DFT results

[r²SCAN+rVV10] InGeF3 (P2_1/m): volume per atom = 18.1 Å³ per atom
[r2SCAN] Cs2AgCuF6 (I4/mmm): volume per atom = 16.3 Å³ per atom
[PBEsol] InB5P3As3 (Cm): volume per atom = 14.4 Å³ per atom
[MACE-MPA-0 (machine-learned potential)] Ru5RhPt2 (P3m1): volume per atom = 14.4 Å³ per atom
[r2SCAN] Na2Pb2OsO6 (C2/m): volume per atom = 15.8 Å³ per atom
[PET-OMat-S (machine-learned potential)] ScNb2O6 (P21), +1% uniaxial strain along [100]: volume per atom = 12.3 Å³ per atom
[r2SCAN] Ag2GeSiTe4 (Fmm2), +1% uniaxial strain along [001]: volume per atom = 30.8 Å³ per atom
[PBEsol] MnNiV2O7 (C2), -4.5% uniaxial strain parallel to [001] (remark: not the ground state): volume per atom = 11.6 Å³ per atom
[r2SCAN] Mn2FeP (Pmmm): volume per atom = 12.4 Å³ per atom
[r2SCAN] MgRuIrSi (F-43m): volume per atom = 13.2 Å³ per atom
[r2SCAN] Li3CuNb4O12 (P1): volume per atom = 10.7 Å³ per atom
[PBEsol] Ge4C (C2/m): volume per atom = 17.9 Å³ per atom